With r²SCAN, we obtain for trigonal MnPdPtO6 (P-31c) a mean atoms-in-molecules (AIM) basin volume for Mn of 7.2 Å³, a mean atoms-in-molecules (AIM) basin volume for Pd of 10.5 Å³, a mean atoms-in-molecules (AIM) basin volume for Pt of 11.8 Å³ and a mean atoms-in-molecules (AIM) basin volume for O of 10.1 Å³.

With r²SCAN, we obtain for BaPtP (P213) a mean atoms-in-molecules (AIM) basin volume for Ba of 25.5 Å³, a mean atoms-in-molecules (AIM) basin volume for Pt of 25.4 Å³ and a mean atoms-in-molecules (AIM) basin volume for P of 20.0 Å³.

With r2SCAN+U, we obtain for monoclinic Zn2CoPoO6 (C2/c) a mean atoms-in-molecules (AIM) basin volume for Zn of 10.6 Å³, a mean atoms-in-molecules (AIM) basin volume for Co of 9.1 Å³, a mean atoms-in-molecules (AIM) basin volume for Po of 12.1 Å³ and a mean atoms-in-molecules (AIM) basin volume for O of 13.2 Å³.

With r²SCAN, we obtain for tetragonal Zr4Zn3Al (P4/mmm) a mean atoms-in-molecules (AIM) basin volume for Zr of 17.0 Å³, a mean atoms-in-molecules (AIM) basin volume for Zn of 19.7 Å³ and a mean atoms-in-molecules (AIM) basin volume for Al of 21.0 Å³.

With r²SCAN, we obtain for RhPtCuGa (F-43m) a mean atoms-in-molecules (AIM) basin volume for Rh of 15.4 Å³, a mean atoms-in-molecules (AIM) basin volume for Pt of 17.9 Å³, a mean atoms-in-molecules (AIM) basin volume for Cu of 10.1 Å³ and a mean atoms-in-molecules (AIM) basin volume for Ga of 10.3 Å³.

With r²SCAN, we obtain for monoclinic Pd2InGe (P21/m) a mean atoms-in-molecules (AIM) basin volume for Pd of 18.8 Å³, a mean atoms-in-molecules (AIM) basin volume for In of 19.5 Å³ and a mean atoms-in-molecules (AIM) basin volume for Ge of 15.6 Å³.

With r²SCAN, we obtain for ScPdPtAu (I-4m2) a mean atoms-in-molecules (AIM) basin volume for Sc of 9.8 Å³, a mean atoms-in-molecules (AIM) basin volume for Pd of 17.0 Å³, a mean atoms-in-molecules (AIM) basin volume for Pt of 20.2 Å³ and a mean atoms-in-molecules (AIM) basin volume for Au of 19.1 Å³.

With r²SCAN, we obtain for CaRhGeSi2 (I4mm) a mean atoms-in-molecules (AIM) basin volume for Ca of 13.3 Å³, a mean atoms-in-molecules (AIM) basin volume for Rh of 22.9 Å³, a mean atoms-in-molecules (AIM) basin volume for Ge of 20.9 Å³ and a mean atoms-in-molecules (AIM) basin volume for Si of 15.9 Å³.

With r2SCAN+rVV10, we obtain for monoclinic C4H3FN2O2 (P21/c) a mean atoms-in-molecules (AIM) basin volume for C of 6.9 Å³, a mean atoms-in-molecules (AIM) basin volume for H of 3.1 Å³, a mean atoms-in-molecules (AIM) basin volume for O of 16.7 Å³, a mean atoms-in-molecules (AIM) basin volume for N of 12.8 Å³ and a mean atoms-in-molecules (AIM) basin volume for F of 14.8 Å³.

With r²SCAN, we obtain for monoclinic K3GaO3 (C2/m) a mean atoms-in-molecules (AIM) basin volume for K of 19.7 Å³, a mean atoms-in-molecules (AIM) basin volume for Ga of 9.8 Å³ and a mean atoms-in-molecules (AIM) basin volume for O of 18.4 Å³.

Calculations on triclinic PdSBr2 (P-1) with r2SCAN+rVV10 yield a mean atoms-in-molecules (AIM) basin volume for Pd of 17.9 Å³, a mean atoms-in-molecules (AIM) basin volume for S of 19.9 Å³ and a mean atoms-in-molecules (AIM) basin volume for Br of 30.8 Å³.

With r2SCAN+rVV10, we obtain for triclinic C13H15F5OZn (P-1) a mean atoms-in-molecules (AIM) basin volume for Zn of 14.5 Å³, a mean atoms-in-molecules (AIM) basin volume for H of 7.0 Å³, a mean atoms-in-molecules (AIM) basin volume for C of 8.5 Å³, a mean atoms-in-molecules (AIM) basin volume for O of 13.4 Å³ and a mean atoms-in-molecules (AIM) basin volume for F of 15.7 Å³.

With r²SCAN, we obtain for monoclinic ordered ScHf0.5Zr0.5P2 (P2/m) a mean atoms-in-molecules (AIM) basin volume for Sc of 10.5 Å³, a mean atoms-in-molecules (AIM) basin volume for Hf of 13.3 Å³, a mean atoms-in-molecules (AIM) basin volume for Zr of 13.4 Å³ and a mean atoms-in-molecules (AIM) basin volume for P of 24.9 Å³.

With r2SCAN+rVV10, we obtain for monoclinic Na2CeAcSe4 (P2/m) a mean atoms-in-molecules (AIM) basin volume for Na of 10.0 Å³, a mean atoms-in-molecules (AIM) basin volume for Ce of 21.5 Å³, a mean atoms-in-molecules (AIM) basin volume for Ac of 25.3 Å³ and a mean atoms-in-molecules (AIM) basin volume for Se of 40.7 Å³.

With r2SCAN+rVV10, we obtain for tetragonal Li2SrSiTe4 (I-42m) a mean atoms-in-molecules (AIM) basin volume for Li of 4.3 Å³, a mean atoms-in-molecules (AIM) basin volume for Sr of 21.4 Å³, a mean atoms-in-molecules (AIM) basin volume for Si of 15.0 Å³ and a mean atoms-in-molecules (AIM) basin volume for Te of 48.0 Å³.

Calculations on monoclinic LiCo2Cl6 (C2/c) with r2SCAN+U+rVV10 yield a mean atoms-in-molecules (AIM) basin volume for Li of 3.6 Å³, a mean atoms-in-molecules (AIM) basin volume for Co of 12.1 Å³ and a mean atoms-in-molecules (AIM) basin volume for Cl of 29.3 Å³.